PBE+D3(BJ) run on silicon ditelluride (P-3m1) finished: unit cell volume = 78.89 Å³, number of atoms in the cell = 3, volume per atom = 26.30 Å³
WC run on In5As2Sb3 (R3m) finished: unit cell volume (hexagonal axes) = 971.8 Å³, number of formula units Z = 3, volume per atom = 32.39 Å³
HSE run on Cu6AuSn (P-6m2) finished: conventional cell volume = 111.3 Å³, number of formula units Z = 1, volume per atom = 13.91 Å³
HSE run on Ca3SeTe2 (P-3m1) finished: cell volume V = 181.7 Å³, number of formula units Z = 1